Simulation summary

cesium plutonium sulfide Cs2PuS3 [P21/m, #11] by r2SCAN+rVV10 shifted to the HSE06 gap → principal index of refraction at λ = 589 nm with vibration direction 31° from c 2.24, refractive index at 589 nm for light polarized at 36° to a 2.66, n (E ∥ b, λ = 589 nm) 2.78
Ba2OTe [P4/nmm, #129] by r2SCAN+rVV10 → mass-specific isochoric heat capacity at 298 K 0.227 kJ/(kg K)